GdYGaHf3N3 (C2/m) by DFT-r2SCAN => unit cell volume 568.4 Å³, number of formula units Z 4
ordered ZnSe0.4Te0.6 (I-4m2) by PET-OMAD-S+D3(BJ) (machine-learned potential) => unit cell volume 496.0 Å³, number of atoms in the cell 20, volume per atom 24.80 Å³
Mn2CuCdSb2 (R3m) by PET-OMat-S (machine-learned potential) => unit cell volume (hexagonal axes) 397.3 Å³, number of formula units Z 3
Mn3Co2PtCu2 (Fmm2) by DFT-PBEsol (remark: doubtful) => unit cell volume (32 atoms) 379.4 Å³, volume per atom 11.86 Å³